Task: estimate the r2SCAN meta-GGA result for YInTaNbO8 [P2].
Answer: unit cell volume 149.3 Å³ and number of formula units Z 1

Task: estimate the CHGNet 0.3.0 (machine-learned potential) result for cubic CsCdCl3 [Pm-3m].
Answer: unit cell volume 152.9 Å³ and number of atoms in the cell 5